Calculated properties

r²SCAN, quasi-harmonic to first order predicts that Co4IrRh (P4/mmm) has an average linear CTE at 300 K (r2SCAN) of 7.8 ×10⁻⁶ K⁻¹, a r²SCAN mean coefficient of linear thermal expansion (CLTE) between 300 and 1000 K of 8.3 ×10⁻⁶ K⁻¹, an average Grüneisen parameter at 300 K (r2SCAN) of 1.61 and an isochoric temperature derivative of pressure at 300 K from r2SCAN of 5.17 MPa/K.
r²SCAN, quasi-harmonic to first order gives Ca3SiO5 (tricalcium silicate) (P63mc) an average linear CTE at 300 K (r2SCAN) of 10.0 ×10⁻⁶ K⁻¹, a r²SCAN mean coefficient of linear thermal expansion (CLTE) between 300 and 1000 K of 11.5 ×10⁻⁶ K⁻¹, an average Grüneisen parameter at 300 K (r2SCAN) of 1.32 and an isochoric temperature derivative of pressure at 300 K from r2SCAN of 2.98 MPa/K.